{"compound": "lanthanum yttrium thallium sulfide (LaYTl2S4)", "space_group": "P2/m", "system": "+2.4% isotropic strain within the (001) plane", "method": "DFT-r2SCAN", "εs": 26}
{"compound": "BaTa2O6", "space_group": "P-31m", "system": "at 300 K", "method": "DFT-r2SCAN", "median group velocity of heat-carrying phonons along the direction of lowest thermal conductivity [km/s]": 1.3, "median lifetime of heat-carrying phonons along the direction of lowest thermal conductivity [ps]": 8.4}
{"compound": "amorphous Al41Si26Ca24B9 oxide", "method": "DFT-r2SCAN", "remark": "a learned potential made the glass", "static k value": 7.638}
{"compound": "W-Cu compound WCu2", "space_group": "P6/mmm", "method": "BEEF-vdW", "formation energy from the elements [eV per atom]": 0.4}
{"compound": "β-Ga1.25Al0.75O3–β-Ga1.5Al0.5O3 heterointerface, strained to β-Al1.5Ga0.5O3 (−201)", "method": "a dielectric-dependent hybrid with spin–orbit coupling", "Ec(second layer) - Ec(first layer) [eV]": -0.256, "calculated energy gap of the first layer [eV]": 6.102, "calculated energy gap of the second layer [eV]": 5.748}
{"compound": "BAsO3", "space_group": "P-1", "method": "r2SCAN+rVV10", "vib. free energy (50 K) [meV per atom]": 98, "vib. free energy (100 K) [meV per atom]": 97, "vib. free energy (200 K) [meV per atom]": 88, "vib. free energy (298 K) [meV per atom]": 74, "vib. free energy (600 K) [meV per atom]": 0.0, "vib. free energy (1000 K) [meV per atom]": -148}
{"compound": "RbNbB2O6", "space_group": "Pmn21", "method": "DFT-r2SCAN", "remark": "signs depend on the cell's orientation", "optical-phonon contribution to the Pockels tensor element r33 [pm/V]": -1.89, "optical-phonon contribution to the Pockels tensor element r13 [pm/V]": 1.38, "optical-phonon contribution to the Pockels tensor element r23 [pm/V]": 0.70, "optical-phonon contribution to the Pockels tensor element r51 [pm/V]": -1.08, "optical-phonon contribution to the Pockels tensor element r42 [pm/V]": -0.31}
{"compound": "gallium tin antimonide (GaSn2Sb)", "space_group": "I-42d", "method": "r2SCAN+rVV10", "N(EF) including spin-orbit coupling [per eV per atom]": 0.004}